Simulation summary

Compound; Symmetry; Case; Functional; Remark; Result; expt.
AcHBr₂; No. 194; -; r2SCAN+SOC; -; "valence spin splitting 0.00 meV; valence spin splitting coefficient α 0.00 eV Å; conduction spin splitting 0.00 meV; conduction spin splitting coefficient α 0.00 eV Å"; -
AlVSbO6; P42nm; -; r2SCAN+U; -; "energy above hull 0.0 meV/atom; density 5.42 g/cm³; formation energy with spin-orbit coupling -2.439 eV/atom"; -
Ba8Ni3Si43; R32; -; r2SCAN; -; "mean Bader charge (Ba) 1.30 e; mean Bader charge (Ni) -0.69 e; mean Bader charge (Si) -0.19 e"; -
RbCaPuBr₆; No. 163; -; r2SCAN+rVV10; -; magnetisation 0.17 T; -
C₃H₅N₉; No. 2; -; r2SCAN+rVV10; -; "mean Bader charge (C) 1.05 e; mean Bader charge (H) 0.37 e; mean Bader charge (N) -0.56 e"; -
HfSe3; P21/m; (10-1) surface, ending in Se over 2 Se; r2SCAN+rVV10; -; tensile surface stress averaged over directions 0.2 N/m; -
ScHfCu₂Sn₂; No. 156; -; r2SCAN; metallic, and in good metals electrons carry most of the heat; "bulk over shear modulus 1.60; longitudinal sound speed 4.66 km/s; transverse sound speed 2.72 km/s; mean sound speed 3.02 km/s; Debye temperature 338 K; minimum lattice thermal conductivity 0.80 W/(m K)"; -
Ca₃AlN₃; No. 14; -; r2SCAN; -; "electron density of states mass 0.42 m_e; effective density of conduction states at 300 K 6.9e+18 per cm³; distance to the next conduction band 0.15 eV; hole mass 5.1 m_e; hole density of states mass 8.7 m_e; effective density of valence states at 300 K 6.4e+20 per cm³"; -
VMn₂; No. 139; -; BEEF-vdW; -; volume 11.6 Å³ per atom; -
Ta₃W₂Mo₃; No. 71; -; LDA (VWN); -; density of states within about 0.2 eV of the Fermi level 0.466 states/eV per atom; -
Mn₂C; No. 58; -; r2SCAN; without LO-TO splitting; highest zone-center phonon frequency 676 cm⁻¹; -
Sr₆ScAl(BO₃)₆; No. 148; Cu in an interstitial position; r2SCAN, against HSE06's band edges; -; "defect's donor level, below the conduction-band bottom 2.02 eV; defect's deepest level, from the nearer band edge 2.02 eV; defect's acceptor level, above the valence-band top 4.87 eV"; -
Ca₂MgS₃; No. 71; -; r2SCAN; -; volume 21.3 Å³ per atom; -
EuCuGa₃; No. 107; -; r2SCAN; -; "electrons per atom (filled shells, Eu 5d) 1.8; band centre from the Fermi level (filled shells, Eu 5d) -2.91 eV; electrons per atom (filled shells, Eu 4f) 6.8; band centre from the Fermi level (filled shells, Eu 4f) -0.38 eV; electrons per atom (filled shells, Cu 3d) 9.7; band centre from the Fermi level (filled shells, Cu 3d) -3.44 eV"; -
SrBiO(AsO₄); No. 2; -; r2SCAN; -; "electron Frohlich coupling 2.88; electron polaron binding 149 meV; electron polaron mass 1.4 m_e; hole Frohlich coupling 4.19; hole polaron binding 223 meV; hole polaron mass 4.9 m_e"; -
Ba₄SnS₅; No. 79; -; r2SCAN+rVV10; -; "shear modulus 20.4 GPa; Young's modulus 52.9 GPa; Poisson ratio 0.30; density 4.39 g/cm³; hydrostatic bulk modulus 43.6 GPa; universal anisotropy index 2.0"; -
La₃ZrSb₅; No. 193; -; r2SCAN+rVV10; -; mean interband ε2 from 800 to 2500 nm 18; -
KCdSb; No. 129; at 300 K; r2SCAN+rVV10; -; "median free path (heat carriers) 16 nm; median speed (heat carriers) 1.5 km/s; median lifetime (heat carriers) 9.1 ps"; -
amorphous As5Se63Te32; -; -; r2SCAN+rVV10; a learned potential made the glass; "density 4.886 g/cm³; Young's modulus 14.7 GPa; mean coordination 2.17; mean bond length 2.536 Å; formation energy 0.0905 eV/atom"; -
C₇H₇N₃O; No. 14; -; r2SCAN+rVV10 shifted to the HSE06 gap; -; "onset of direct absorption at 1 per μm 4.29 eV; computed onset above band gap 0.16 eV; onset of direct absorption at 10 per μm 4.46 eV; direct absorption at 589 nm 0.00 per μm; efficiency of an ideal solar cell 0.5 μm thick by direct absorption 0.0 %"; -
KCuO2; Immm; -; r2SCAN+U; -; formation energy -1.14 eV per atom; -
Tm₂Te₄O₁₁; No. 15; -; r2SCAN; -; "mean Bader charge (Tm) 2.30 e; mean Bader charge (Te) 2.36 e; mean Bader charge (O) -1.28 e"; -
LiV₂O₃(PO₄); No. 4; -; r2SCAN+U; -; "energy above hull 65 meV/atom; density 3.58 g/cm³"; -
Na3CdSbSe4; P21/c; -; r2SCAN+rVV10; -; "nearest neighbours (Sb–Se) 2.52 Å; nearest neighbours (Cd–Se) 2.64 Å; nearest neighbours (Na–Se) 2.92 Å"; -
Ta₂Zn₃Al; No. 194; -; r2SCAN; -; "quadrupole coupling size (Zn) 8.89 MHz; highest NQR line (Zn) 2.60 MHz; field gradient Vzz (Al) 1.63 ×10²¹ V/m²; field gradient's asymmetry (Al) 0.00; quadrupole coupling size (Al) 5.80 MHz; highest NQR line (Al) 1.74 MHz"; -
Ag₂Cd₃P₁₀; No. 160; N substitutional on P, site 9b at 0.18 0.82 0.24, in the growth that favours it most; r2SCAN with HSE06 band edges; -; formation energy with Fermi level in mid gap 1.63 eV; -
TiTa₃Al₃; No. 187; -; r2SCAN; -; "density 9.64 g/cm³; energy above competing phases 63 meV/atom; cohesive energy 5.91 eV/atom; states at Fermi level 0.73 per eV per atom"; -
Ca₃Rh₂Ga₉; No. 71; -; r2SCAN; -; states at the Fermi level 0.44 per eV per atom; -
CsNdZnTe₃; No. 63; at 300 K; r2SCAN+rVV10; -; "median speed (heat carriers along the worst direction) 0.80 km/s; median lifetime (heat carriers along the worst direction) 13 ps"; -
Sr₂ZnSbAs; No. 36; -; r2SCAN+rVV10 and r2SCAN; signs depend on the cell's orientation; "piezoelectric stress coefficient (e15) -0.03 C/m²; piezoelectric stress coefficient (e24) -0.18 C/m²; piezoelectric stress coefficient (e31) 0.12 C/m²; piezoelectric stress coefficient (e32) -0.39 C/m²; piezoelectric stress coefficient (e33) 0.15 C/m²"; -
monoclinic GaTe; C2/m; -; GW (G0W0@r2SCAN); -; computed band gap 1.94 eV; band gap = 1.69 eV (298 K)
chromium titanium aluminum carbide; No. 194; -; r2SCAN; -; "states at the Fermi level per eV per atom of its element (Ti 3d) 0.26; states at the Fermi level per eV per atom of its element (Cr 3d) 0.73; states at the Fermi level per eV per atom of its element (Al 3p) 0.15; states at the Fermi level per eV per atom of its element (C 2p) 0.14"; -